DFT results

WC predicts that Ca4CdCuO6 (space group C2/m) (remark: doubtful) has a volume of the conventional unit cell (Z = 2) of 315.5 Å³ and a volume per atom of 13.15 Å³.
DFT-PBEsol predicts that LiP8Zr (space group P-1) has a volume of the unit cell of 187.1 Å³, a number of formula units Z of 1 and a volume per atom of 18.71 Å³.